Simulation summary

Within r²SCAN+rVV10, Br3OPu2 [C2/m, #12] is found to have a hole mass (along b) of 3.4 m_e.

Within r²SCAN+rVV10 with HSE06 band edges, Au vacancy in AgAuCl4 [C2/c] (in equilibrium with the phases into which the crystal would decompose) (remark: further charges may be stable) is found to have a formation energy with Fermi level in mid gap of 2.50 eV.

Within r²SCAN+rVV10, C16H24Mn2N2O10 [P-1, #2] is found to have a Curie Weiss temperature of -453 K.

ordered Cd0.5Zn0.5Te0.5Se0.5 [P3m1, #156] was studied in r²SCAN + spin-orbit coupling, where its valence spin splitting equals 0.00 meV, its conduction spin splitting equals 6 meV and its conduction spin splitting coefficient α equals 0.52 eV Å.

AuGe3Te4Y8 [R-3m, #166] was studied in r²SCAN+rVV10, where its states at Fermi level with spin-orbit coupling equals 0.54 per eV per atom.

RuTa11 [Immm, #71] was studied in r²SCAN, where its shear modulus equals 70.9 GPa, its Young's modulus equals 191 GPa, its Poisson ratio equals 0.35, its density equals 16.5 g/cm³, its hydrostatic bulk modulus equals 213 GPa and its universal anisotropy index equals 0.02.

Within r²SCAN+rVV10, hexagonal Mg(0001) with a trigonal Ta2C(0001) overlayer is found to have a work of separation of 3.36 J/m², a shortest distance across of 3.02 Å and a contact potential of 1.16 eV.

Within r²SCAN, Rh5PtAl6 [Cmmm] is found to have a bulk modulus of 212 GPa.

AgBaNaS4Sn [I-4, #82] (at 2 GPa) was studied in r²SCAN, where its lowest optical phonon at the zone centre (negative if imaginary) equals 33.62 cm⁻¹, its mean electronic relative permittivity equals 5.219, its long-wavelength refractive index (mean over directions) equals 2.284 and its birefringence (extraordinary less ordinary index) equals -0.108.

A two-dimensional structure of HfS6SnTi [Cm, #8] (1-layer) was studied in rVV10, where its hole mass (harmonic mean over directions) equals 0.401 m_e.

Within r²SCAN, RuOs3Si4 [R3] is found to have a density of 12.18 g/cm³ and an energy above competing phases of -4 meV/atom.

Within PET-MAD-S 1.6 (machine-learned potential), BPt2 [Pnnm, #58] is found to have an elastic Debye temperature of 272.4 K.

Within HSE06, Si-site C in HfSiO4 glass (remark: this method failed its lab check; a learned potential made the glass; the carrier often lies away from the defect) is found to have a standard deviation over sites of the transition level above valence band (+1/0) of 0.12 eV, a standard deviation over sites of the transition level above valence band (0/-1) of 0.45 eV and a standard deviation over sites of the transition level above valence band (-1/-2) of 0.46 eV.

Within r²SCAN, Ga6Mg5Sc [Immm, #71] is found to have a shear modulus of 31.5 GPa, a Young's modulus of 80.5 GPa, a Poisson ratio of 0.28, a density of 4.41 g/cm³, a hydrostatic bulk modulus of 59.9 GPa and a universal anisotropy index of 0.32.

Within PBEsol, Cd4S5Te2Zn3 [R3m, #160] ((0001) biaxial strain, ε = +1%) is found to have a volume of 25.0 Å³ per atom.

Au6Ba2BiGa [C2/m, #12] was studied in r²SCAN, where its mean Bader basin volume (Ba) equals 28.2 Å³, its mean Bader basin volume (Au) equals 26.9 Å³, its mean Bader basin volume (Ga) equals 15.5 Å³ and its mean Bader basin volume (Bi) equals 31.2 Å³.

the (0 0 1) Se3TaTl surface [Pnma, #62] (d_slab = 22.1 Å) was studied in HSE06, where its surface electron affinity equals 4.59 eV.

Ge-site Ga in rutile germania [P4_2/mnm, #136] (growth conditions most conducive to defect formation) was studied in r²SCAN with HSE06 band edges (remark: further charges may be stable), where its formation energy with Fermi level in mid gap equals 0.70 eV.

Within r²SCAN, CuNi2Pt [Cmmm, #65] is found to have a magnetisation of 0.35 T and a spin polarisation at Fermi level of -55 %.

BCo2IrSc [P4/mmm, #123] was studied in r²SCAN, where its states at Fermi level with spin-orbit coupling equals 0.33 per eV per atom and its cohesive energy with spin-orbit coupling equals 5.63 eV/atom.

F5Fr4Tl [I4, #79] was studied in r²SCAN shifted to the HSE06 gap, where its refractive index at long wavelengths equals 1.67, its electronic permittivity equals 2.78, its refractive index at 589 nm equals 1.69, its birefringence at long wavelengths equals 0.002, its birefringence at 589 nm equals 0.003 and its Abbe number equals 43.

Within r²SCAN, Au6Bi2Ge [P-3m1, #164] is found to have a unscreened plasma energy of free electrons of 5.42 eV, a least unscreened plasma energy over polarisations of 5.29 eV, a lowest plasmon of 11.10 eV, a plasmonic quality −ε1/ε2 at 633 nm of 0.32, a sunlight absorbed by an opaque piece of 32 % and a daylight through a 10 nm film of 16 %.

Co2CuF9 [C2, #5] was studied in r²SCAN+U, where its quadrupole coupling size (Co) equals 200 MHz and its highest NQR line (Co) equals 42.7 MHz.

Within r²SCAN, CoMnScSi2 [I-4m2, #119] is found to have an interband ε2 (0.5 eV) of 27, an interband ε2 (0.75 eV) of 31, an interband ε2 (1 eV) of 41, an interband ε2 (1.25 eV) of 27, an interband ε2 (1.5 eV) of 20 and an interband ε2 (2 eV) of 18.